DFT-HSE06 run on HfZrO4 in Pc, Ga on Hf's site next to Ga on Hf's site, an ordered alloy (remark: some electrons of Ga_Hf–Ga_Hf(-4) may be the host's own; some electrons of Ga_Hf(-3) may be the host's own; the host may rearrange around Ga_Hf(-3)) finished: E_bind for Ga_Hf[-3] + Ga_Hf[-1] → (Ga_Hf–Ga_Hf)[-4] (positive if bound) = 0.06 eV